First-principles data

We ran DFT-r2SCAN on trigonal Sn4ZrS9Te (P3m1, trigonal) and found that its computed electronic band gap is 0.0 eV.